compound	space group	system	theory	remark	(+3/+2) thermodynamic transition level above the valence band edge [eV]	(+3/+2) thermodynamic transition level below the conduction band edge [eV]	(+2/0) thermodynamic transition level above the valence band edge [eV]	(+2/0) thermodynamic transition level below the conduction band edge [eV]
La3YO6	Ia-3	interstitial La	HSE06	further charges may be stable	3.46	1.08	4.01	0.52